Computed values

Q: What does r2SCAN give for Na2Ca2Bi3 (space group I213, #199)?
A: The middle principal plasma frequency normalised by the highest is 1, the α_sol (flat surface) is 54 %, the daylight transmittance at a film thickness of 10 nm is 69 %, the plasmonic figure of merit −ε′/ε″ at 633 nm is 0.40, the optical reflectivity at a wavelength of 633 nm is 40 % and the ΔR between polarizations at 633 nm is 0 points.

Q: What does r2SCAN give for La-123 (Ba2LaCu3O7)?
A: The middle principal plasma frequency normalised by the highest is 0.52, the α_sol (flat surface) is 72 %, the daylight transmittance at a film thickness of 10 nm is 68 %, the plasmonic figure of merit −ε′/ε″ at 633 nm is 0.00, the optical reflectivity at a wavelength of 633 nm is 21 % and the ΔR between polarizations at 633 nm is 12 points.

Task: estimate the r2SCAN result for Sr4Ta3VO12 (space group C2/m).
Answer: middle principal plasma frequency normalised by the highest 0.90, α_sol (flat surface) 73 %, daylight transmittance at a film thickness of 200 nm 8 %, plasmonic figure of merit −ε′/ε″ at 555 nm 0.00, optical reflectivity at a wavelength of 555 nm 9 % and ΔR between polarizations at 555 nm 7 points

Task: estimate the r²SCAN+rVV10 result for Th2CBr2 (space group R-3m, #166).
Answer: middle principal plasma frequency normalised by the highest 1, α_sol (flat surface) 60 %, daylight transmittance at a film thickness of 10 nm 58 %, plasmonic figure of merit −ε′/ε″ at 633 nm 0.00, optical reflectivity at a wavelength of 633 nm 33 % and ΔR between polarizations at 633 nm 4 points

Task: estimate the r2SCAN result for Sr2RhCd (space group P21/m, #11).
Answer: middle principal plasma frequency normalised by the highest 0.91, α_sol (flat surface) 45 %, daylight transmittance at a film thickness of 10 nm 32 %, plasmonic figure of merit −ε′/ε″ at 633 nm 0.11, optical reflectivity at a wavelength of 633 nm 52 % and ΔR between polarizations at 633 nm 13 points

Q: What does r2SCAN give for TcZnSn4 (space group I4/mcm, #140)?
A: The middle principal plasma frequency normalised by the highest is 0.55, the α_sol (flat surface) is 48 %, the daylight transmittance at a film thickness of 200 nm is 0.00 %, the plasmonic figure of merit −ε′/ε″ at 555 nm is 0.00, the optical reflectivity at a wavelength of 555 nm is 57 % and the ΔR between polarizations at 555 nm is 2 points.

Q: What does r2SCAN give for Hf2S (space group Pnnm)?
A: The middle principal plasma frequency normalised by the highest is 0.46, the α_sol (flat surface) is 45 %, the daylight transmittance at a film thickness of 10 nm is 22 %, the plasmonic figure of merit −ε′/ε″ at 633 nm is 0.00, the optical reflectivity at a wavelength of 633 nm is 51 % and the ΔR between polarizations at 633 nm is 3 points.